Simulation summary

r2SCAN run on Ca3Pt8Cu in R3m, no. 160 finished: states at Fermi level with spin-orbit coupling = 0.60 per eV per atom, cohesive energy with spin-orbit coupling = 5.02 eV/atom
r2SCAN run on Sr3Pt2Sn4 in C2/m finished: states at Fermi level with spin-orbit coupling = 0.25 per eV per atom
r2SCAN run on Nb2AuC in R-3m, no. 166 finished: states at Fermi level with spin-orbit coupling = 0.53 per eV per atom
r2SCAN run on PdPtGe in F-43m, no. 216 finished: states at Fermi level with spin-orbit coupling = 0.48 per eV per atom
r2SCAN run on Au6Zn in R-3m finished: states at Fermi level with spin-orbit coupling = 0.29 per eV per atom
r²SCAN+rVV10 run on Ta2PdTe7 in C2/m, no. 12 finished: states at Fermi level with spin-orbit coupling = 0.15 per eV per atom
r2SCAN run on Fe2Rh3Pt2 in Cmmm finished: states at Fermi level with spin-orbit coupling = 0.94 per eV per atom, cohesive energy with spin-orbit coupling = 5.15 eV/atom
r2SCAN run on NiPtGa in P63/mmc finished: states at Fermi level with spin-orbit coupling = 0.32 per eV per atom
r2SCAN run on Sr2CaSbO6 in P2_1/c, no. 14 finished: states at Fermi level with spin-orbit coupling = 0.44 per eV per atom
r²SCAN+U run on Bi3NiMn2O9 in C2/c, no. 15 finished: states at Fermi level with spin-orbit coupling = 0.07 per eV per atom
r2SCAN run on Mg4Pt15Al in P4/mmm, no. 123 finished: states at Fermi level with spin-orbit coupling = 0.91 per eV per atom, cohesive energy with spin-orbit coupling = 5.00 eV/atom
r²SCAN+U run on BaMn2CmO6 in P4/mmm, no. 123 finished: states at Fermi level with spin-orbit coupling = 0.09 per eV per atom